Q: What does GGA-PBEsol give for CdTe4Zn3 (space group Pm-3m)?
A: The unit cell volume is 189.7 Å³, the number of atoms in the cell is 8 and the volume per atom is 23.72 Å³.

Task: estimate the PET-MAD-S 1.6+D3(BJ) (machine-learned potential) result for NO2 (space group Im-3).
Answer: conventional cell volume 461.9 Å³ and number of atoms in the cell 36

Task: estimate the r2SCAN+D4 result for 1T-PtS2.
Answer: volume of the conventional unit cell (Z = 1) 56.82 Å³ and volume per atom 18.94 Å³

Task: estimate the GGA-PBE result for CdEuGeSe4 (space group Ama2).
Answer: unit cell volume 784.3 Å³ and number of atoms in the cell 28

Task: estimate the GGA-PBEsol result for La2Ru2SiSn (space group P4mm).
Answer: volume of the unit cell 135.0 Å³, number of formula units Z 1 and volume per atom 22.50 Å³

Task: estimate the optPBE-vdW result for Al3GaMg2O8 (space group Cm).
Answer: unit cell volume 253.1 Å³, number of formula units Z 2 and volume per atom 9.039 Å³

Task: estimate the MACE-MPA-0 (machine-learned potential) result for Hg2Se4Si (space group I-42m).
Answer: unit cell volume (14 atoms) 411.9 Å³ and volume per atom 29.42 Å³

Task: estimate the r²SCAN result for Al3Au4GaY2 (space group P-4m2).
Answer: unit-cell volume 194.8 Å³ and number of formula units Z 1